Computed values

compound & space group & method & cell volume [Å³] & number of atoms in the cell \\
\hline
SrLiAgAlSe4 & C2 & DFT-PBEsol & 377.1 & 16 \\